1. trigonal Ba1 O6 Pd1 Te1 (#149), vacancy on the O sublattice (V_O), in equilibrium with the phases into which the crystal would decompose: r2SCAN with HSE06 band edges formation energy with the Fermi level at midgap 1.89 eV
2. Rb2MnSiTe4 (I-42m): r2SCAN+rVV10 shifted to the HSE06 gap theoretical optical absorption onset relative to Eg 0.42 eV, threshold energy for direct absorption of 10 per micrometer 2.74 eV, linear absorption coefficient (direct transitions, 589 nm) 0.00 per μm, ideal PCE at 0.5 μm absorber thickness (direct transitions only) 13.2 %